Computed values

orthorhombic InS$_{6}$Tb$_{3}$ (Pnnm), (100) surface, S-terminated, with half a layer of Tb, TbS and 2 S beneath, from the bulk band edges | DFT-r2SCAN (remark: 4f levels left out) | CBM depth below vacuum 4.5 eV
ScRhAu (P63/mmc) | DFT-r2SCAN | ω$_{p}$ 4.61 eV | rms electron group velocity at E$_{F}$ 5.13 ×10⁵ m/s | ρλ 12.4 ×10⁻¹⁶ Ω m² | smallest principal plasma frequency 4.27 eV | ω$_{p}$,max 4.77 eV | resistivity–mean free path product along the best axis 11.9 ×10⁻¹⁶ Ω m²
tetragonal Ir$_{2}$ScTa (P4/mmm) | DFT-r2SCAN | theoretical E$_{g}$^SOC 0.00 eV
hexagonal AgErMg (P$\bar{6}$2m) | r2SCAN with the coupling to phonons | r2SCAN electronic specific heat coefficient γ, including any spin-orbit correction 7.74 mJ/(mol K²)